Simulation summary

With r²SCAN, we obtain for tetragonal LiO3RbZn2 (space group P4_2/mnm) (at 300 K) a 3rd-order/2nd-order force ratio in percent for thermal displacements with classical statistics of 24, a percent 4-phonon contribution to τ⁻¹ of heat-carrying phonons of 9 and a coherences' conductivity κ_C as a percentage of total lattice thermal conductivity of 7. Calculations on cubic Ni (nickel) (space group Fm-3m) (at 600 K) with r²SCAN yield a 3rd-order/2nd-order force ratio in percent for thermal displacements with classical statistics of 23, a percent 4-phonon contribution to τ⁻¹ of heat-carrying phonons of 29 and a coherences' conductivity κ_C as a percentage of total lattice thermal conductivity of 1. Calculations on rhombohedral CeN2Sr (space group R-3m) (at 300 K) with r²SCAN yield a 3rd-order/2nd-order force ratio in percent for thermal displacements with classical statistics of 14, a percent 4-phonon contribution to τ⁻¹ of heat-carrying phonons of 8 and a coherences' conductivity κ_C as a percentage of total lattice thermal conductivity of 3. Calculations on CdSnGeAsP (space group P1) (at 600 K) with r²SCAN yield a 3rd-order/2nd-order force ratio in percent for thermal displacements with classical statistics of 26, a percent 4-phonon contribution to τ⁻¹ of heat-carrying phonons of 24 and a coherences' conductivity κ_C as a percentage of total lattice thermal conductivity of 7. With r²SCAN, we obtain for tetragonal Bi2IO4Tm (space group P4/mmm) (at 300 K) a 3rd-order/2nd-order force ratio in percent for thermal displacements with classical statistics of 15, a percent 4-phonon contribution to τ⁻¹ of heat-carrying phonons of 10 and a coherences' conductivity κ_C as a percentage of total lattice thermal conductivity of 4. Calculations on cubic Ti3W (space group Fm-3m) (at 300 K) with r²SCAN yield a 3rd-order/2nd-order force ratio in percent for thermal displacements with classical statistics of 16, a percent 4-phonon contribution to τ⁻¹ of heat-carrying phonons of 5 and a coherences' conductivity κ_C as a percentage of total lattice thermal conductivity of 4. Calculations on rhombohedral Li8O6Pt (space group R-3) (at 300 K) with r²SCAN yield a 3rd-order/2nd-order force ratio in percent for thermal displacements with classical statistics of 19, a percent 4-phonon contribution to τ⁻¹ of heat-carrying phonons of 10 and a coherences' conductivity κ_C as a percentage of total lattice thermal conductivity of 16. With r²SCAN, we obtain for monoclinic BeSe2Zn (space group Cm) (at 300 K) a 3rd-order/2nd-order force ratio in percent for thermal displacements with classical statistics of 19, a percent 4-phonon contribution to τ⁻¹ of heat-carrying phonons of 8 and a coherences' conductivity κ_C as a percentage of total lattice thermal conductivity of 0.00.